Computed values

r2SCAN meta-GGA run on Mn-Pd-Zn compound MnPdZn in P4/mmm finished: conventional cell volume = 171.4 Å³, number of formula units Z = 4, volume per atom = 14.28 Å³
r2SCAN meta-GGA run on Pt-Ga compound Pt8Ga in I4/mmm finished: unit cell volume = 272.2 Å³, number of atoms in the cell = 18
r2SCAN meta-GGA run on Ti-Cu compound Ti2Cu3 in I4/mmm finished: unit cell volume = 136.4 Å³, number of formula units Z = 2
r2SCAN meta-GGA run on lanthanum gold zinc silicide (La2AuZnSi2) in P-6m2 finished: unit cell volume (6 atoms) = 139.0 Å³, volume per atom = 23.17 Å³